Simulation summary

Within DFT (r2SCAN), rhombohedral Sc8CSe4S3 (space group R-3m) is found to have a mean Bader basin volume (Sc) of 10.9 Å³, a mean Bader basin volume (C) of 19.8 Å³, a mean Bader basin volume (Se) of 28.5 Å³ and a mean Bader basin volume (S) of 24.6 Å³.

An O vacancy (V_O) in NASICON-type RbSn2(PO4)3 (18f site at (0.03, 0.83, 0.1)) was studied in r²SCAN with HSE06 band edges, where its unpaired electrons (charge +2) equals 0.00, its unpaired electrons (charge 0) equals 0.00, its unpaired electrons (charge -1) equals 1 and its unpaired electrons (charge -2) equals 0.00.

monoclinic HfPt8Cu2 (space group C2/m) was studied in DFT (r2SCAN), where its colour CIELAB (L*) equals 84, its colour CIELAB (a*) equals 0.00, its colour CIELAB (b*) equals 6 and its colour CIELAB (C*) equals 6.

The Mössbauer hyperfine parameters of 193Ir in tetragonal Y2Ir4CuP3 (space group P-4m2) was studied in DFT (r2SCAN), where its mean isomer shift against Ir metal equals 0.02 mm/s.

Within r²SCAN+D3(BJ), monoclinic LuTaS4 (space group P2/m) (in the ScTaS4 lattice) is found to have a calculated band gap of 0.17 eV.

Within r²SCAN+SOC, tetragonal CdGa2 (space group I4/mmm) is found to have an energy of formation of 0.13 eV/atom.

hexagonal HfCu2Al (space group P63/mmc) was studied in HSE03, where its density of states within about 0.2 eV of the Fermi level equals 0.262 states/eV per atom.

Ti3Cu2 (space group I4/mmm) was studied in EAM (force field), where its shear modulus (Hill average) equals 34.46 GPa, its Young's modulus (Hill average) equals 93.34 GPa, its elastic constant C11 equals 116.1 GPa, its elastic constant C12 equals 99.27 GPa, its elastic constant C13 equals 101.1 GPa and its elastic constant C33 equals 129.5 GPa.